crystal & symmetry & case & theory & average lattice thermal conductivity at 300 K (r2SCAN+U) [W/m-K] & κ$_{lat}$ along the lowest-conductivity axis (T = 300 K, BTE, r²SCAN+U) [W/m-K] & lattice thermal conductivity anisotropy κ$_{max}$/κ$_{min}$ at 300 K (r2SCAN+U, BTE) & average frequency-normalised phonon broadening at 300 K from r2SCAN+U Boltzmann transport calculations [%] & κ$_C$/(κ$_P$ + κ$_C$) at T = 300 K (r2SCAN+U phonon BTE) [%] \\
\hline
orthorhombic TiGeO$_4$ & No. 65 & temperature: 300 & Boltzmann equation in r²SCAN+U & 22.3 & 15.80 & 2.03 & 1.99 & 2.07 \\